At the r2SCAN meta-GGA level, interstitial B in Ti2S (Pnnm) shows a binding energy of a single interstitial B atom of 0.81 eV, a change in cell volume induced by one extra boron atom of 7.3 Å3 and a change in total cell magnetisation on addition of one boron atom of 0.00 μB.

At the r2SCAN meta-GGA level, B in an interstitial position in hcp Ni (P63/mmc) shows a binding energy of a single interstitial B atom of -0.31 eV, a change in cell volume induced by one extra boron atom of 8.4 Å3 and a change in total cell magnetisation on addition of one boron atom of -2.09 μB.